First-principles data

BiTiSbO6 in P-31c by DFT-r2SCAN -> Sb 5s electron count per atom (filled states) 0.7, DOS-weighted average of E − E_VBM over occupied Sb 5s states -8.31 eV, Sb 5p electron count per atom (filled states) 1.0, DOS-weighted average of E − E_VBM over occupied Sb 5p states -5.27 eV, O 2p electron count per atom (filled states) 5.0, DOS-weighted average of E − E_VBM over occupied O 2p states -3.13 eV
CaZnP2O7 in P21/c by DFT-r2SCAN -> Zn 3d electron count per atom (filled states) 10, DOS-weighted average of E − E_VBM over occupied Zn 3d states -3.83 eV, P 3p electron count per atom (filled states) 1.1, DOS-weighted average of E − E_VBM over occupied P 3p states -5.25 eV, O 2p electron count per atom (filled states) 5.1, DOS-weighted average of E − E_VBM over occupied O 2p states -2.87 eV
ZrTi6Sn6 in P6/mmm by DFT-r2SCAN -> Zr 4d electron count per atom (filled states) 3.1, band center ε_4d − EF of occupied Zr states -1.60 eV, Ti 3d electron count per atom (filled states) 3.0, band center ε_3d − EF of occupied Ti states -1.52 eV, Sn 5s electron count per atom (filled states) 1.4, band center ε_5s − EF of occupied Sn states -7.54 eV
C12H18BrN4O3Re in P-1 by r2SCAN+rVV10 -> C 2p electron count per atom (filled states) 2.7, DOS-weighted average of E − E_VBM over occupied C 2p states -5.17 eV, O 2p electron count per atom (filled states) 4.5, DOS-weighted average of E − E_VBM over occupied O 2p states -5.58 eV, Br 4p electron count per atom (filled states) 5.7, DOS-weighted average of E − E_VBM over occupied Br 4p states -0.44 eV
Ti2Ta3B6 in Cmmm by DFT-r2SCAN -> Ti 3d electron count per atom (filled states) 2.9, band center ε_3d − EF of occupied Ti states -2.28 eV, Ta 5d electron count per atom (filled states) 3.9, band center ε_5d − EF of occupied Ta states -3.35 eV, B 2p electron count per atom (filled states) 2.6, band center ε_2p − EF of occupied B states -4.74 eV
Mo3Mn8Si8 in Pnma by DFT-r2SCAN -> Mo 4d electron count per atom (filled states) 5.6, band center ε_4d − EF of occupied Mo states -2.92 eV, Mn 3d electron count per atom (filled states) 5.9, band center ε_3d − EF of occupied Mn states -2.57 eV, Si 3p electron count per atom (filled states) 3.0, band center ε_3p − EF of occupied Si states -4.30 eV
TaRuSi in Ima2 by DFT-r2SCAN -> Ta 5d electron count per atom (filled states) 4.0, band center ε_5d − EF of occupied Ta states -3.37 eV, Ru 4d electron count per atom (filled states) 7.4, band center ε_4d − EF of occupied Ru states -3.39 eV, Si 3p electron count per atom (filled states) 2.9, band center ε_3p − EF of occupied Si states -4.58 eV
KI2Br6 in C2/c by r2SCAN+rVV10 -> K 3p electron count per atom (filled states) 6.0, band center ε_3p − EF of occupied K states -13.14 eV, I 5p electron count per atom (filled states) 4.5, band center ε_5p − EF of occupied I states -3.08 eV, Br 4p electron count per atom (filled states) 5.3, band center ε_4p − EF of occupied Br states -2.19 eV
YMg30CrO32 in P4/mmm by r2SCAN+U -> Y 4d electron count per atom (filled states) 1.4, band center ε_4d − EF of occupied Y states -8.53 eV, Cr 3d electron count per atom (filled states) 5.0, band center ε_3d − EF of occupied Cr states -1.44 eV, O 2p electron count per atom (filled states) 5.5, band center ε_2p − EF of occupied O states -7.29 eV
Cs2RbK3I6 in C2/m by r2SCAN+rVV10 -> I 5p electron count per atom (filled states) 5.7, DOS-weighted average of E − E_VBM over occupied I 5p states -0.48 eV
Li2AuSn2 in I41/amd by DFT-r2SCAN -> Au 5d electron count per atom (filled states) 9.7, band center ε_5d − EF of occupied Au states -4.95 eV, Sn 5s electron count per atom (filled states) 1.5, band center ε_5s − EF of occupied Sn states -7.28 eV, Sn 5p electron count per atom (filled states) 3.1, band center ε_5p − EF of occupied Sn states -2.66 eV
CeCuGe2 in Cmcm by DFT-r2SCAN -> Ce 5d electron count per atom (filled states) 2.2, band center ε_5d − EF of occupied Ce states -2.83 eV, Ce 4f electron count per atom (filled states) 1.2, band center ε_4f − EF of occupied Ce states -0.45 eV, Cu 3d electron count per atom (filled states) 9.7, band center ε_3d − EF of occupied Cu states -3.86 eV
C24H24Cl2N8O4Pt in P-1 by r2SCAN+rVV10 -> Pt 5d electron count per atom (filled states) 8.5, DOS-weighted average of E − E_VBM over occupied Pt 5d states -1.78 eV, C 2p electron count per atom (filled states) 2.6, DOS-weighted average of E − E_VBM over occupied C 2p states -5.39 eV, O 2p electron count per atom (filled states) 4.7, DOS-weighted average of E − E_VBM over occupied O 2p states -2.88 eV
BaNi2In in P63/mmc by DFT-r2SCAN -> Ba 5p electron count per atom (filled states) 6.0, band center ε_5p − EF of occupied Ba states -13.91 eV, Ni 3d electron count per atom (filled states) 9.0, band center ε_3d − EF of occupied Ni states -1.50 eV, In 5s electron count per atom (filled states) 1.4, band center ε_5s − EF of occupied In states -6.13 eV
AgHg2InS4 in I-42m by r2SCAN+rVV10 -> In 5p electron count per atom (filled states) 1.6, S 3p electron count per atom (filled states) 4.9, DOS-weighted average of E − E_VBM over occupied S 3p states -2.92 eV
RbCuMnCl5 in C2/c by r2SCAN+U+rVV10 -> Rb 4p electron count per atom (filled states) 6.0, DOS-weighted average of E − E_VBM over occupied Rb 4p states -9.27 eV, Cu 3d electron count per atom (filled states) 9.4, DOS-weighted average of E − E_VBM over occupied Cu 3d states -2.30 eV, Mn 3d electron count per atom (filled states) 5.2, DOS-weighted average of E − E_VBM over occupied Mn 3d states -3.36 eV
La3Ag2 in I4/mmm by DFT-r2SCAN -> La 5d electron count per atom (filled states) 2.3, band center ε_5d − EF of occupied La states -1.34 eV, La 4f electron count per atom (filled states) 0.1, band center ε_4f − EF of occupied La states -1.16 eV, Ag 4d electron count per atom (filled states) 9.7, band center ε_4d − EF of occupied Ag states -5.05 eV
Ti11Rh9Pt4 in Cmmm by DFT-r2SCAN -> Ti 3d electron count per atom (filled states) 2.8, band center ε_3d − EF of occupied Ti states -2.37 eV, Rh 4d electron count per atom (filled states) 8.3, band center ε_4d − EF of occupied Rh states -3.11 eV, Pt 5d electron count per atom (filled states) 8.9, band center ε_5d − EF of occupied Pt states -4.12 eV
TlZnSnBr5 in C2/c by r2SCAN+rVV10 -> Tl 6s electron count per atom (filled states) 2.0, DOS-weighted average of E − E_VBM over occupied Tl 6s states -4.12 eV, Tl 6p electron count per atom (filled states) 0.8, Zn 3d electron count per atom (filled states) 10, DOS-weighted average of E − E_VBM over occupied Zn 3d states -6.58 eV, Sn 5s electron count per atom (filled states) 2.0
Ba2SrPt4Sb3 in P-4m2 by r2SCAN+rVV10 -> Sb 5p electron count per atom (filled states) 3.8, band center ε_5p − EF of occupied Sb states -3.56 eV
LiCaBrCl2 in P21/m by r2SCAN+rVV10 -> Br 4p electron count per atom (filled states) 5.7, DOS-weighted average of E − E_VBM over occupied Br 4p states -1.07 eV, Cl 3p electron count per atom (filled states) 5.8, DOS-weighted average of E − E_VBM over occupied Cl 3p states -1.46 eV
CoRh5Al6 in Immm by DFT-r2SCAN -> Co 3d electron count per atom (filled states) 8.0, band center ε_3d − EF of occupied Co states -2.21 eV, Rh 4d electron count per atom (filled states) 8.5, band center ε_4d − EF of occupied Rh states -3.52 eV, Al 3p electron count per atom (filled states) 2.1, band center ε_3p − EF of occupied Al states -4.69 eV
SrGdAgTe2Se in Cmcm by r2SCAN+rVV10 -> Ag 4d electron count per atom (filled states) 9.8, DOS-weighted average of E − E_VBM over occupied Ag 4d states -4.26 eV, Gd 5d electron count per atom (filled states) 1.9, Gd 4f electron count per atom (filled states) 7.1, DOS-weighted average of E − E_VBM over occupied Gd 4f states -5.33 eV, Te 5s electron count per atom (filled states) 1.8
C16H13NO2 in P-1 by r2SCAN+rVV10 -> C 2p electron count per atom (filled states) 2.8, DOS-weighted average of E − E_VBM over occupied C 2p states -4.45 eV, H 1s electron count per atom (filled states) 0.7, DOS-weighted average of E − E_VBM over occupied H 1s states -5.28 eV, O 2p electron count per atom (filled states) 4.7, DOS-weighted average of E − E_VBM over occupied O 2p states -3.20 eV
La2Pt4SnSi3 in P-4m2 by DFT-r2SCAN -> Sn 5s electron count per atom (filled states) 1.3, band center ε_5s − EF of occupied Sn states -8.30 eV, Sn 5p electron count per atom (filled states) 2.6, band center ε_5p − EF of occupied Sn states -3.92 eV, Si 3p electron count per atom (filled states) 2.8, band center ε_3p − EF of occupied Si states -3.90 eV
Ti4NbNi in P4/mmm by DFT-r2SCAN -> Ti 3d electron count per atom (filled states) 2.9, band center ε_3d − EF of occupied Ti states -1.42 eV, Nb 4d electron count per atom (filled states) 4.4, band center ε_4d − EF of occupied Nb states -1.74 eV, Ni 3d electron count per atom (filled states) 8.8, band center ε_3d − EF of occupied Ni states -2.54 eV
PmHoO2Te in P21/m by DFT-r2SCAN -> Pm 5d electron count per atom (filled states) 1.4, DOS-weighted average of E − E_VBM over occupied Pm 5d states -3.85 eV, Ho 5d electron count per atom (filled states) 1.4, DOS-weighted average of E − E_VBM over occupied Ho 5d states -3.89 eV, O 2p electron count per atom (filled states) 4.9, DOS-weighted average of E − E_VBM over occupied O 2p states -3.94 eV
Ca2AuGe2 in C2/m by DFT-r2SCAN -> Au 5d electron count per atom (filled states) 9.7, band center ε_5d − EF of occupied Au states -5.02 eV, Ge 4s electron count per atom (filled states) 1.6, band center ε_4s − EF of occupied Ge states -8.43 eV, Ge 4p electron count per atom (filled states) 3.6, band center ε_4p − EF of occupied Ge states -2.42 eV
Ac3Cu2CmO8 in P4mm by r2SCAN+U -> Cu 3d electron count per atom (filled states) 9.3, band center ε_3d − EF of occupied Cu states -4.38 eV, Ac 6d electron count per atom (filled states) 1.1, band center ε_6d − EF of occupied Ac states -2.66 eV, Ac 5f electron count per atom (filled states) 0.4, band center ε_5f − EF of occupied Ac states -2.04 eV
C8H16Br4S4Sn in Cmcm by r2SCAN+rVV10 -> Sn 5s electron count per atom (filled states) 1.2, DOS-weighted average of E − E_VBM over occupied Sn 5s states -7.88 eV, Sn 5p electron count per atom (filled states) 1.9, C 2p electron count per atom (filled states) 3.3, H 1s electron count per atom (filled states) 0.7, DOS-weighted average of E − E_VBM over occupied H 1s states -5.70 eV
ZrSn(BO3)2 in R-3 by DFT-r2SCAN -> Zr 4d electron count per atom (filled states) 1.7, DOS-weighted average of E − E_VBM over occupied Zr 4d states -4.70 eV, Sn 5s electron count per atom (filled states) 1.9, DOS-weighted average of E − E_VBM over occupied Sn 5s states -3.70 eV, Sn 5p electron count per atom (filled states) 0.8, DOS-weighted average of E − E_VBM over occupied Sn 5p states -4.06 eV
C4H10DyN3O12 in P-1 by r2SCAN+rVV10 -> N 2p electron count per atom (filled states) 2.3, DOS-weighted average of E − E_VBM over occupied N 2p states -7.54 eV, H 1s electron count per atom (filled states) 0.5, DOS-weighted average of E − E_VBM over occupied H 1s states -6.04 eV